DFT results

Task: estimate the DFT-HSE06 result for Nb6VZn in I4/mmm.
Answer: unit cell volume 270.7 Å³ and number of atoms in the cell 16

Task: estimate the DFT-r2SCAN result for Ca4TiN4 in P-1.
Answer: volume of the conventional unit cell (Z = 2) 282.1 Å³

Q: What does DFT-r2SCAN give for TiRuIrIn in F4̄3m, #216?
A: The unit cell volume is 248.6 Å³, the number of atoms in the cell is 16 and the volume per atom is 15.53 Å³.

Q: What does DFT-PBEsol give for ErAu₂ in I4/mmm, #139?
A: The unit-cell volume is 118.0 Å³, the number of atoms in the cell is 6 and the volume per atom is 19.67 Å³.

Task: estimate the DFT-PBE result for ScInN₂ in R3̄m, #166.
Answer: cell volume (hexagonal axes) 147.0 Å³ and number of formula units Z 3

Q: What does DFT-r2SCAN give for Pb₂SeTe in Fd3̄m, #227?
A: The volume of the unit cell is 2053 Å³, the number of atoms in the cell is 64 and the volume per atom is 32.08 Å³.

Q: What does PBE+U give for Cu4VMn3O8 in C2/m?
A: The unit cell volume is 351.0 Å³ and the number of atoms in the cell is 32.

Task: estimate the DFT-PBE result for Mg₃ZnO₄ in Pm3̄m, #221.
Answer: unit cell volume 78.18 Å³, number of formula units Z 1 and volume per atom 9.773 Å³

Q: What does DFT-PBEsol give for HfTa₃O₈ in C2/m, #12?
A: The volume of the unit cell is 281.6 Å³ and the number of formula units Z is 2.

Q: What does DFT-PBE give for Sc₂PdPt in Fm3̄m, #225?
A: The unit cell volume (Z = 4) is 289.0 Å³.

Task: estimate the DFT-r2SCAN result for LuNi₄Al in Cmmm, #65.
Answer: unit cell volume 161.4 Å³ and number of formula units Z 2

Task: estimate the r²SCAN+rVV10 result for PdNb₂Se₆ in C2/m, #12.
Answer: unit-cell volume (Z = 2) 409.7 Å³ and volume per atom 22.76 Å³

Task: estimate the DFT-r2SCAN result for Pd₉Zn₈Si₂ in P4/mmm, #123.
Answer: volume of the unit cell 269.4 Å³ and number of atoms in the cell 19

Task: estimate the DFT-r2SCAN result for TaTi2C3 in P-3m1.
Answer: unit cell volume (6 atoms) 62.92 Å³ and volume per atom 10.49 Å³

Q: What does PBE+D3(BJ) give for Zn2SSe in P-4m2?
A: The volume of the unit cell is 83.88 Å³, the number of atoms in the cell is 4 and the volume per atom is 20.97 Å³.

Task: estimate the PET-OMAD-S+D3(BJ) (machine-learned potential) result for ZnAl₂GeN₄ in I4̄2m, #121.
Answer: unit-cell volume 171.0 Å³ and number of formula units Z 2